Computed values

Task: estimate the r2SCAN+rVV10 result for CaSb6S8I4 [P-1].
Answer: energy above hull (E_hull) 0.0 meV/atom, cohesive energy per atom 3.19 eV/atom, mass per unit volume 4.55 g/cm^3 and heat of formation with spin-orbit effects included -0.574 eV/atom

Task: estimate the PBEsol result for MgHfTiO5 [Cmc21] (+1.6% biaxial strain in the (001) plane).
Answer: atomic volume 12.5 Å^3/atom

Q: What does r2SCAN, against HSE06's band edges give for the Ag_Zn defect in ZnCd2S3 [Imm2]?
A: The defect acceptor level above the valence band edge is 1.02 eV and the depth ΔE of the deepest defect level from the closer of E_c and E_v is 1.02 eV.

Q: What does r2SCAN give for Sc4Au3AcO12 [Im-3]?
A: The energy above hull (E_hull) is 0.0 meV/atom, the cohesive energy per atom is 5.70 eV/atom, the mass per unit volume is 8.06 g/cm^3 and the heat of formation with spin-orbit effects included is -2.515 eV/atom.

Q: What does r2SCAN+rVV10 give for La4Se2Br3 [P-3m1]?
A: The mass per unit volume is 5.80 g/cm^3, the formation energy ΔE_cp relative to the most competing phases is 22 meV/atom, the cohesive energy per atom is 5.00 eV/atom and the density of states at the Fermi level is 0.54 per eV per atom.

Task: estimate the r2SCAN+U+rVV10 result for KLi2TiCl6 [P-1].
Answer: electric field gradient (EFG) V_zz at potassium nuclei -1.56 ×10²¹ V/m², electric field gradient asymmetry η at the potassium nucleus 0.06, magnitude of the K quadrupole coupling constant 2.28 MHz, highest K NQR frequency 1.14 MHz, electric field gradient (EFG) V_zz at lithium nuclei 0.011 ×10²¹ V/m² and electric field gradient asymmetry η at the lithium nucleus 0.09

Q: What does r2SCAN + SOC give for MgCaSrSbP [Cmc2_1] (remark: The undoped crystal's own electrons and holes change the coefficient by 10 μV/K or more up to 10¹⁸ per cm³ at 900 K, and the second set's often at heavier doping and lower temperature too. Those values hang on the gap, and on giving electrons and holes the same relaxation time. r2SCAN usually makes a gap too narrow. HSE06 gives these bands a gap of 1.39 eV)?
A: The electrical conductivity per relaxation time σ/τ of the undoped material at 600 K is 6.8e-05 ×10¹⁸ per Ω m s and the electrical conductivity per relaxation time σ/τ of the undoped material at 900 K is 0.0053 ×10¹⁸ per Ω m s.

Task: estimate the r2SCAN result for Cu2Co2NbTi [P-3m1].
Answer: atomic volume 12.7 Å^3/atom

Task: estimate the r2SCAN result for YSc5Rh6 [Cmmm].
Answer: elastic stiffness constant C11 215 GPa, elastic stiffness constant C12 110 GPa, elastic stiffness constant C13 107 GPa, elastic stiffness constant C22 215 GPa, elastic stiffness constant C23 105 GPa and elastic stiffness constant C33 217 GPa

In experiments on Sr2SmSbO6 (tetragonal), the density is 6.26 g/cm³.
Q: What does r2SCAN give for Sr2SmSbO6 [P21/c] (remark: 4f levels left out)?
A: The energy above hull (E_hull) is 0.0 meV/atom, the mass per unit volume is 6.21 g/cm^3 and the heat of formation with spin-orbit effects included is -2.881 eV/atom.

Task: estimate the r2SCAN result for Sn2MnHf [Pnnm].
Answer: formation enthalpy -0.19 eV/atom

Task: estimate the TM result for Zr2NTe [P6_3/mmc].
Answer: atomic volume 17.4 Å^3/atom

Task: estimate the r2SCAN+rVV10 result for a-Ag0.07Ge0.26Te0.43Se0.24 (remark: a learned potential made the glass).
Answer: phonon heat capacity C_v(100 K) in the harmonic approximation 0.191 J g⁻¹ K⁻¹, phonon heat capacity C_v(150 K) in the harmonic approximation 0.218 J g⁻¹ K⁻¹, phonon heat capacity C_v(200 K) in the harmonic approximation 0.230 J g⁻¹ K⁻¹, phonon heat capacity C_v(250 K) in the harmonic approximation 0.236 J g⁻¹ K⁻¹, phonon heat capacity C_v(300 K) in the harmonic approximation 0.240 J g⁻¹ K⁻¹ and phonon heat capacity C_v(400 K) in the harmonic approximation 0.244 J g⁻¹ K⁻¹

Q: What does r2SCAN+U give for a (001) slab of rubidium uranate (Rb2UO4) [I4/mmm] (on: cation)?
A: The E_ads(CO) on a metal or metalloid ion is -0.04 eV, the E_ads(H2O) on a metal or metalloid ion is -0.63 eV and the CO adsorption energy minus H2O adsorption energy on a metal/metalloid cation is 0.59 eV.

Q: What does r2SCAN+rVV10 with HSE06 band edges give for the monoclinic SrAl4O7(001)/cubic BaS(100) heterointerface?
A: The barrier height for holes going from SrAl4O7 to BaS is -1.03 eV and the barrier height for electrons going from BaS to SrAl4O7 is 1.50 eV.

Task: estimate the r2SCAN + SOC result for CaSrSeS [R3m].
Answer: valence-band spin-orbit splitting Δ_SO 0.28 eV, VB spin splitting 0.00 meV and conduction-electron spin splitting 0.00 meV